Within r²SCAN+rVV10, monoclinic MgSbTe3 (C2/m, monoclinic) (no spin) is found to have a volume of 30.0 Å³ per atom.
HfMnCoGe (F-43m) was studied in r²SCAN, where its density equals 11.41 g/cm³, its mean distance to the nearest neighbour equals 2.584 Å, its lattice constant a equals 5.967 Å and its mean distance from the Hf site to its 8 nearest neighbours equals 2.584 Å.